Computed values

Ag1 O2 Y1 (P6$_3$/mmc, hexagonal)
functional: PET-OMAD-S (machine-learned potential)
volume of the conventional unit cell: 129.1 Å³
number of formula units Z: 2
volume per atom: 16.14 Å³

Ba1 Ge1 Mg1 (P4/nmm, tetragonal)
functional: DFT-LDA
volume of the conventional unit cell: 161.1 Å³
number of atoms in the cell: 6

Mo2P (I4/mcm)
functional: PET-OMat-S (machine-learned potential)
volume of the conventional unit cell (12 atoms): 170.8 Å³
volume per atom: 14.23 Å³

Fe1 Ga6 Ru1 (Pmn2$_1$, orthorhombic)
functional: hybrid DFT (HSE06)
volume of the conventional unit cell: 263.9 Å³
number of formula units Z: 2